{"formula": "O₃PdTi", "sg": "R3̄", "case": "start: r²SCAN", "xc": "G0W0@r2SCAN", "band gap by G0W0 from r2SCAN [eV]": 1.95, "least direct gap within one spin by G0W0 from r2SCAN [eV]": 1.95, "splitting of the conduction edge between the spins by G0W0 from r2SCAN [eV]": 0.00, "splitting of the valence edge between the spins by G0W0 from r2SCAN [eV]": 0.00}
{"formula": "Ni₂O₈Sn₃", "sg": "R3̄m", "case": "start: r²SCAN", "xc": "G0W0@r2SCAN", "band gap by G0W0 from r2SCAN [eV]": 3.83, "least direct gap within one spin by G0W0 from r2SCAN [eV]": 3.87, "splitting of the conduction edge between the spins by G0W0 from r2SCAN [eV]": 0.00, "splitting of the valence edge between the spins by G0W0 from r2SCAN [eV]": 0.00}